Simulation summary

With r²SCAN+rVV10, we obtain for BaCaSnSb2 (Cmc21, orthorhombic) an E(VB) − E(VB−1) of 0.08 eV.
With r²SCAN+rVV10, we obtain for RbTl2HCl4 (Fmm2, orthorhombic) an E(VB) − E(VB−1) of 0.00 eV.
With r²SCAN+rVV10, we obtain for C13H10N4O4 (P-1, triclinic) an E(VB) − E(VB−1) of 0.01 eV.
Calculations on C11H11N3O2 (P-1, triclinic) with r²SCAN+rVV10 yield an E(VB) − E(VB−1) of 0.26 eV.
Calculations on BaO (P63/mmc, hexagonal) with r²SCAN+rVV10 yield an E(VB) − E(VB−1) of 0.18 eV.
Calculations on RbLuZnTe2S (Cmcm, orthorhombic) with r²SCAN+rVV10 yield an E(VB) − E(VB−1) of 0.00 eV.
With r²SCAN+rVV10, we obtain for Cs2LiBiCl6 (Fm-3m, cubic) an E(VB) − E(VB−1) of 0.52 eV.
With r²SCAN, we obtain for Na2NiSe2 (Cmc21, orthorhombic) an E(VB) − E(VB−1) of 0.01 eV.
With r²SCAN, we obtain for Sr3ZrSi2O9 (P21/c, monoclinic) an E(VB) − E(VB−1) of 0.00 eV.
Calculations on K2CeCl8 (C2/m, monoclinic) with r²SCAN+rVV10 yield an E(VB) − E(VB−1) of 0.10 eV.
Calculations on BaSeO3 (R3c, rhombohedral) with r²SCAN yield an E(VB) − E(VB−1) of 0.85 eV.
With r²SCAN, we obtain for hexagonal Dy(OH)3 an E(VB) − E(VB−1) of 0.67 eV.
With r²SCAN+rVV10, we obtain for C16H20O (P21, monoclinic) an E(VB) − E(VB−1) of 0.00 eV.
With r²SCAN, we obtain for PaO(AsO4) (C2/c) an E(VB) − E(VB−1) of 0.34 eV.
Calculations on Na5TlF6 (C2/m, monoclinic) with r²SCAN yield an E(VB) − E(VB−1) of 2.05 eV.
With r²SCAN+rVV10, we obtain for Ba5GeBi2 (Pnma, orthorhombic) an E(VB) − E(VB−1) of 0.00 eV.